DFT results

When Ti<sub>6</sub>Co<sub>5</sub>Zn (Immm) is calculated with r2SCAN + spin-orbit coupling, the magnetic hardness parameter κ is 0.27 and the μ₀M_spin is 0.30 T.